| compound | space group | theory | result |
|---|---|---|---|
| In4Te2SeS | Pm, No. 6 | PBE+D3(BJ) | unit cell volume 252.6 Å³; number of formula units Z 1 |
| rock-salt TaC | Fm-3m | BEEF-vdW | volume of the conventional unit cell (Z = 4) 89.81 Å³ |
| ferrosilite (ferrous metasilicate) | Pbca, No. 61 | revPBE | cell volume V (80 atoms) 1010 Å³ |
| ScSn2Bi3 | Pm, No. 6 | r2SCAN+rVV10 | unit cell volume (72 atoms) 2350 Å³ |
| PaBC | Cmcm, No. 63 | r2SCAN meta-GGA | unit-cell volume (12 atoms) 153.0 Å³ |
| Nb4SiS8F3 | R3m, No. 160 | vdW-DF3-opt2 | unit cell volume (hexagonal axes) 987.8 Å³; number of formula units Z 3 |
| AlB3Sb4 | P-43m, No. 215 | TPSS | unit cell volume 169.1 Å³; number of formula units Z 1 |
| K2Pt(NO2)3Cl3 | P21/m | r2SCAN meta-GGA | cell volume 537.3 Å³; number of formula units Z 2 |
| LaScAl4 | R-3m, No. 166 | r2SCAN+rVV10 | unit cell volume (hexagonal axes, 36 atoms) 729.0 Å³; volume per atom 20.25 Å³ |
| Au7Cu2 | P-62m, No. 189 | EAM (force field) | unit cell volume 138.8 Å³; number of atoms in the cell 9; volume per atom 15.42 Å³ |
| SnSiO4 | I4_1md, No. 109 | GGA-PBEsol | volume of the unit cell 240.8 Å³; number of formula units Z 4; volume per atom 10.03 Å³ |
| Bi2CuO4 | P4/ncc | r2SCAN+U+rVV10 | volume of the conventional unit cell (28 atoms) 413.3 Å³ |